Calculated properties

Task: estimate the HSE06 + SOC result for the interface of In0.5Al0.25Ga0.25As with AlAsSb (Sb content 6.25%), coherently strained to (001)-oriented InP.
Answer: conduction-band offset (AlAs0.9375Sb0.0625 minus In0.5Al0.25Ga0.25As) 0.389 eV, valence-band offset (In0.5Al0.25Ga0.25As minus AlAs0.9375Sb0.0625) 0.157 eV, theoretical bandgap of In0.5Al0.25Ga0.25As 1.013 eV and theoretical bandgap of AlAs0.9375Sb0.0625 1.559 eV

Q: What does HSE06 hybrid DFT give for orthorhombic Na2MnF4 (Pbam, #55)?
A: The size of the largest magnetic moment inside any manganese atomic sphere is 4.24 μB.

Q: What does r2SCAN+rVV10 with HSE06 band edges give for I4/mmm Cs2HgO2(101) on Fm-3m CaF2(111)?
A: The valence-band offset (Cs2HgO2 minus CaF2) is 5.14 eV and the conduction-band offset (Cs2HgO2 minus CaF2) is -0.95 eV.

Task: estimate the r2SCAN+rVV10 result for orthorhombic ordered Hg0.25Zn0.75Se (Pmn21, #31).
Answer: Ps 56.5 μC/cm2, upper bound on the polarization switching barrier 183 meV per atom, upper bound on the polar well depth 183 meV per atom, intrinsic coercive field Ec (upper bound) 35.5 MV/cm and E_nonpolar − E_polar 183 meV per atom

Q: What does r2SCAN+rVV10 give for La3ScSb2 (Immm)?
A: The Re εr at 633 nm wavelength is 2.7 and the imaginary part of the dielectric constant at a wavelength of 633 nm is 9.7.

Q: What does r2SCAN meta-GGA give for orthorhombic ScHf3 (Pmmn, #59)?
A: The position of the reflectivity dip is 660 nm and the reflectance R(λ_dip) is 48 %.

Task: estimate the r2SCAN meta-GGA result for VRh3 (Pm-3m).
Answer: K0 280 GPa

Task: estimate the r2SCAN+U and HSE06 result for monoclinic BaMo2O3(PO4)(P2O7) (Cc, #9).
Answer: high-frequency dielectric constant 3.61, lattice contribution to the static dielectric constant 7.27, refr. index 1.90, linear birefringence 0.212, normal-incidence reflectivity from ε∞ 0.096 and electronic polarizability 30.2 Å³ per formula unit